Computed values

Calculations on a random alloy of SrZnAs0.5Sb0.5F (P4/nmm) with DFT-r2SCAN yield an alloy mixing energy E_mix of 8.0 meV/atom, a symmetric Margules parameter W of 0.128 eV per shared site, a density of 5.47 g/cm^3 and an excess volume relative to Vegard's law of 0.3 %.
Calculations on a random alloy of NiMnₓRh₁₋ₓF₆ (x = 0.75) (R3̄) with r2SCAN+U yield an alloy mixing energy E_mix of 0.6 meV/atom, a symmetric Margules parameter W of 0.028 eV per shared site, a net magnetic spin moment μ_spin of 0.56 μB per atom, a density of 4.30 g/cm^3 and an excess volume relative to Vegard's law of 0.0 %.